First-principles data

## 9R-BaMnO3 in R-3m, at 600 K
r2SCAN+U results
lattice contribution to the thermal conductivity: 3.2 W/(m·K)
lattice thermal conductivity κ_pure of isotopically pure material: 3.2 W/(m·K)
lattice thermal conductivity at a crystallite size of 100 nm: 2.7 W/(m·K)
lattice thermal diffusivity: 1.1 mm²/s
CV per unit volume: 2.98 MJ/(m³ K)
heat-capacity-weighted mean anharmonic linewidth relative to frequency (%): 3.2

## ZnInAlS4 in I-4, tetragonal
HSE06 hybrid DFT results
wavenumber of the lowest-lying optical phonon at the Brillouin zone centre (negative if imaginary): 90.89 cm^-1

## (001) WGe2 surface in I4/mmm, tetragonal
r2SCAN meta-GGA results
surface formation energy: 1.7 J/m²

## Sr6YMn0.25Sc0.75(BO3)6 in P-1, triclinic, randomly mixed alloy
r2SCAN+U results
formation energy from the elements: -3.2 eV per atom

## Ca3AgAu2 in P4/mmm, tetragonal
r2SCAN meta-GGA results
DOS at the Fermi level (SOC included): 0.66 per eV per atom

## Ba2MgP2 in Cmc21, holes
HSE06 + SOC results
Seebeck coefficient (1e+18 cm⁻³ doping, 900 K): 680 μV K⁻¹
Seebeck coefficient (1e+19 cm⁻³ doping, 900 K): 482 μV K⁻¹
Seebeck coefficient (1e+20 cm⁻³ doping, 900 K): 293 μV K⁻¹
Seebeck coefficient (1e+21 cm⁻³ doping, 900 K): 133 μV K⁻¹

## NaInS2 in R-3m, rhombohedral, neutral indium vacancy
r2SCAN meta-GGA results
total magnetic moment difference (cell with one vacancy minus perfect cell): 1 μ_B

## Ba2SrV2O8 in R-3m, rhombohedral
HSE06 hybrid DFT results
volume per atom: 15 Å³/atom

## Mn3Cr2Si3O12 garnet, absolute temperature 600 K
r2SCAN+U results
third-order anharmonic force in classically sampled thermal configurations as a percent of the harmonic force: 19
Γ_4ph as a percentage of Γ_total for heat-carrying phonons: 13
percentage of κ_lat carried by phonon coherences: 57

## 2H-TaSe2 in P63/mmc, hexagonal, uniaxially strained by +1.6% along [1-100], zero transverse strain
rVV10 results
density of states within about 0.2 eV of the Fermi energy: 0.877 states/eV per atom
strain energy Es: 2.582 meV per atom
tension-positive uniaxial stress: 2.222 GPa

## Cr(110) on BN(110) (zinc blende structure)
r2SCAN+rVV10 results
interfacial distance: 1.75 Å

## CaAg2SnGe in Cmcm, orthorhombic
PBEsol+D3(BJ) results
calculated band gap Eg: 0.0 eV

## Hf2Au2Zn15 in R-3m, rhombohedral
r2SCAN meta-GGA results
density of states at the Fermi level: 0.23 per eV per atom

## BaYAuTe2S in Cmcm, orthorhombic
r2SCAN+rVV10 results
E_above_hull: 73 meV per atom
cohesion energy: 4.65 eV per atom
volumetric mass density: 6.87 g/cm3
E_form (SOC): -1.561 eV per atom

## Ti3Ag4 in I4/mmm, tetragonal
PET-OMat-S (machine-learned potential) results
G_Hill: 35.66 GPa
VRH Young's modulus: 96.45 GPa
elastic stiffness coefficient c11: 124.8 GPa
elastic stiffness coefficient c12: 115.4 GPa
elastic stiffness coefficient c13: 86.46 GPa
elastic stiffness coefficient c33: 155.1 GPa

## vertical WTeSe/Bi2Se3 heterostructure of monolayers
r2SCAN+rVV10 with HSE06 band edges results
remark: unreliable, as it has next to no gap; this method failed a lab check: barrier for holes
VBO (Bi2Se3 − WTeSe): -0.843 eV